Calculated properties

## Tl2SrO4 (Pnma)
DFT-r2SCAN results
largest phonon frequency in the Brillouin zone: 541 cm⁻¹
mean phonon frequency: 244 cm⁻¹
Debye temp. (from avg. phonon frequency): 468 K
largest phonon DOS gap: 21 cm⁻¹
E_ZPE: 45.4 meV per atom
constant-volume specific heat (Cv, 298 K): 0.271 kJ/(kg K)